Calculated properties

When Ni3Zn3Ge (R-3m) is calculated with r²SCAN, the unscreened free-carrier plasma energy ħω_p is 5.38 eV, the lowest bare plasma energy over all polarisations is 5.32 eV, the lowest plasmon excitation energy is 14.51 eV, the plasmonic quality factor −ε_1/ε_2 at 633 nm is 0.56, the solar energy absorption of an opaque layer is 35 % and the fraction of daylight transmitted by a 10-nm-thick film is 38 %. When Y2Rh5InSi2 (P4/mbm) is calculated with r²SCAN, the unscreened free-carrier plasma energy ħω_p is 3.43 eV, the lowest bare plasma energy over all polarisations is 1.88 eV, the lowest plasmon excitation energy is 17.58 eV, the plasmonic quality factor −ε_1/ε_2 at 633 nm is 0.02, the solar energy absorption of an opaque layer is 45 % and the fraction of daylight transmitted by a 10-nm-thick film is 29 %. We ran r²SCAN on LiAcPt2Ge2 (P-3m1) and found that its unscreened free-carrier plasma energy ħω_p is 5.21 eV, its lowest bare plasma energy over all polarisations is 2.39 eV, its lowest plasmon excitation energy is 13.65 eV, its plasmonic quality factor −ε_1/ε_2 at 633 nm is 0.21, its solar energy absorption of an opaque layer is 42 % and its fraction of daylight transmitted by a 10-nm-thick film is 36 %. We ran r²SCAN on Ag8Zn4Ga (C2/m) and found that its unscreened free-carrier plasma energy ħω_p is 7.54 eV, its lowest bare plasma energy over all polarisations is 7.15 eV, its plasmonic quality factor −ε_1/ε_2 at 633 nm is 1.4, its solar energy absorption of an opaque layer is 18 %, its fraction of daylight transmitted by a 10-nm-thick film is 29 % and its bandwidth of hyperbolic dispersion is 0.00 eV. When ScZr12Al3 (P4/mmm) is calculated with r²SCAN, the unscreened free-carrier plasma energy ħω_p is 2.80 eV, the lowest bare plasma energy over all polarisations is 2.30 eV, the lowest plasmon excitation energy is 16.06 eV, the plasmonic quality factor −ε_1/ε_2 at 633 nm is 0.18, the solar energy absorption of an opaque layer is 37 % and the fraction of daylight transmitted by a 10-nm-thick film is 21 %. We ran r²SCAN on SnGa6In2 (P-3m1) and found that its unscreened free-carrier plasma energy ħω_p is 6.73 eV, its lowest bare plasma energy over all polarisations is 6.17 eV, its lowest plasmon excitation energy is 12.80 eV, its plasmonic quality factor −ε_1/ε_2 at 633 nm is 1.6, its solar energy absorption of an opaque layer is 14 % and its fraction of daylight transmitted by a 10-nm-thick film is 10 %. We ran r2SCAN+rVV10 on AuSb4Te7 (P-3m1) and found that its unscreened free-carrier plasma energy ħω_p is 1.91 eV, its lowest bare plasma energy over all polarisations is 1.09 eV, its lowest plasmon excitation energy is 16.47 eV, its plasmonic quality factor −ε_1/ε_2 at 633 nm is 0.04, its solar energy absorption of an opaque layer is 34 % and its fraction of daylight transmitted by a 10-nm-thick film is 9 %. We ran r²SCAN on CaAuAl4 (Cmcm) and found that its unscreened free-carrier plasma energy ħω_p is 4.77 eV, its lowest bare plasma energy over all polarisations is 3.19 eV, its lowest plasmon excitation energy is 14.28 eV, its plasmonic quality factor −ε_1/ε_2 at 633 nm is 0.05, its solar energy absorption of an opaque layer is 35 % and its fraction of daylight transmitted by a 10-nm-thick film is 16 %. When RhNi3La4 (Pmm2) is calculated with r²SCAN, the unscreened free-carrier plasma energy ħω_p is 4.01 eV, the lowest bare plasma energy over all polarisations is 2.88 eV, the lowest plasmon excitation energy is 10.44 eV, the plasmonic quality factor −ε_1/ε_2 at 633 nm is 0.02, the solar energy absorption of an opaque layer is 41 % and the fraction of daylight transmitted by a 10-nm-thick film is 20 %. When L21 AlMnRh2 is calculated with r²SCAN, the unscreened free-carrier plasma energy ħω_p is 4.21 eV, the lowest plasmon excitation energy is 17.53 eV, the solar energy absorption of an opaque layer is 45 %, the fraction of daylight transmitted by a 10-nm-thick film is 24 % and the average imaginary part of the interband relative permittivity (800–2500 nm) is 28. We ran r²SCAN on Sn5In2Ca4 (P2/m) and found that its unscreened free-carrier plasma energy ħω_p is 4.63 eV, its lowest bare plasma energy over all polarisations is 2.72 eV, its lowest plasmon excitation energy is 12.65 eV, its plasmonic quality factor −ε_1/ε_2 at 633 nm is 0.67, its solar energy absorption of an opaque layer is 28 % and its fraction of daylight transmitted by a 10-nm-thick film is 24 %.